{"formula": "ScGeBi₃S₇", "sg": "P3m1", "xc": "r²SCAN+rVV10", "volume of the conventional unit cell (12 atoms) [Å³]": 288.5}